DFT results

[hybrid DFT (HSE06)] Fe2AlSi in P4/mmm, #123: calculated bandgap energy = 0.00 eV
[rVV10] C5FeSe5 in C2/c, #15: calculated bandgap energy = 1.36 eV
[r2SCANh] Mg3CdHgSeTe4 in P1: calculated bandgap energy = 2.29 eV
[DFT (LDA)] TaAu in P4/mmm, #123: calculated bandgap energy = 0.00 eV